Calculated properties

[DFT (r2SCAN)] Li2RuO3 (lithium ruthenate) (C2/c, #15): energy separation to the next valence band of the same spin = 0.38 eV